Calculated properties

Formula & Symmetry & Functional & Energy above hull [meV/atom] & Cohesive energy [eV/atom] & Unenhanced Sommerfeld coefficient [mJ/(mol K²)] & Density [g/cm³] & Formation energy with spin-orbit coupling [eV/atom] \\
\hline
CoNi3Pt12 & P4/mmm & r2SCAN & 10 & 5.53 & 43.7 & 18.59 & -0.088 \\